Simulation summary

Crystal; Space group; Theory; Remark; Result
BaOs2B2; I4/mmm; PBE; -; magnetic moment per formula unit 0.00 μB
CdO₁₄P₄V₂; No. 2; r2SCAN+U; -; magnetic moment per formula unit 4.00 μB
F₈MgMn₃; No. 71; LDA+U; another spin order may be lower; magnetic moment 5.00 μB per formula unit
HgCdBeP3N7; R3m; r2SCAN; -; total magnetic moment 0.00 μB per formula unit
PPt; No. 194; PBE; -; magnetic moment per formula unit 0.00 μB
BrEuMgP; No. 166; r2SCAN+rVV10; the magnetic order is undecided; magnetic moment 7.0 μB/formula unit
BrFe₂I₅; No. 8; r2SCAN; another spin order may be lower; total magnetic moment 10.00 μB per formula unit
ZnI₂ (zinc iodide); No. 1; r2SCAN+rVV10; -; total spin moment 0.00 μB per formula unit
BiRuY₃; No. 11; r2SCAN+rVV10; -; total magnetic moment 0.19 μB per formula unit
AlCo₂Cu; No. 123; PW91; another spin order may be lower; magnetic moment per formula unit 1.28 μB
AuCo₂Sn₂; No. 51; r2SCAN; another spin order may be lower; magnetic moment per formula unit 1.16 μB
CrNbSi; No. 189; PBEsol; -; magnetic moment 0.00 μB per formula unit